Computed values

Task: estimate the r²SCAN result for MgCd$_2$Zn$_3$S$_6$ (#156) (P3m1 ordering, 7% unlike pairs).
Answer: energy relative to the P3m1 order with 14% unlike pairs -0.732 meV/atom